NaYSe2O8 [I-4, #82] | DFT (r2SCAN) | density: 4.60 g/cm³ | energy above competing phases: -13 meV/atom | cohesive energy: 4.42 eV/atom
Pt9Na3B5 [Cmcm, #63] | DFT (r2SCAN) | states at the Fermi level: 0.12 per eV per atom
Sn2LaSr [Pmc2_1, #26] | DFT (r2SCAN) | log moment slope with log volume: 2.42 | hydrostatic bulk modulus: 47.1 GPa
Ga3AgPd4Ba2 [P-4m2, #115] | DFT (r2SCAN) (remark: metallic, and in good metals electrons carry most of the heat) | bulk over shear modulus: 4.42 | longitudinal sound speed: 3.57 km/s | transverse sound speed: 1.49 km/s | mean sound speed: 1.69 km/s | Debye temperature: 180 K | minimum lattice thermal conductivity: 0.47 W/(m K)